First-principles data

Within DFT (PBEsol), Ti2CuAl5 (P4/mmm, No. 123) is found to have a density ρ of 4.12 g/cm^3, an E_compound − E_competing phases of -13 meV per atom and a D(EF) of 0.36 per eV per atom.

amorphous SiYCaOxNy (Si:Y:Ca = 55:36:9, O:N = 47:53) was studied in r²SCAN+rVV10 (remark: a learned potential made the glass), where its density ρ equals 3.84 g/cm^3.